First-principles data

orthorhombic Nb3I6F (Cmce)
functional: r2SCAN+rVV10
net moment per formula unit: 0.00 μB

HfMnSi (Pnma)
functional: PBE
remark: other calculations of this phase find no net moment
net moment per formula unit: 1.48 μB

HgTiTe2 (P63/mmc)
functional: r2SCAN
net moment per formula unit: 0.00 μB

cubic BiAuLi2 (F-43m)
functional: PBEsol
net moment per formula unit: 0.00 μB

rhombohedral Ir2Ru2B3 (R3m)
functional: r2SCAN
net moment per formula unit: 0.00 μB

hexagonal H4CrNBr3 (P6_3)
functional: r2SCAN-L
remark: another spin order may be lower
net moment per formula unit: 4.00 μB

orthorhombic Be2IrSi (Pmmn)
functional: r2SCAN
net moment per formula unit: 0.00 μB

orthorhombic Y2Te3 (Fddd)
functional: r2SCAN
net moment per formula unit: 0.00 μB

Sc5SiSe4 (I4/m)
functional: r2SCAN
net moment per formula unit: 0.00 μB

orthorhombic CoBaOSe (Cmcm)
functional: LDA
remark: another spin order may be lower
net moment per formula unit: 2.85 μB

Ho2S3 (R-3c)
functional: r2SCAN+rVV10
remark: 4f moments left out
net moment per formula unit: 0.00 μB

tetragonal ZrPuN2 (I4_1/amd)
functional: r2SCAN
net moment per formula unit: 0.00 μB

monoclinic Sc5O2 (C2/m)
functional: r2SCAN
net moment per formula unit: 0.00 μB

orthorhombic CdZn2Ti3 (Cmmm)
functional: LDA
net moment per formula unit: 0.00 μB

SrCoOTe (Cmcm)
functional: PBEsol
remark: another spin order may be lower
net moment per formula unit: 0.80 μB

orthorhombic PtU (Cmcm)
functional: r2SCAN
net moment per formula unit: 0.00 μB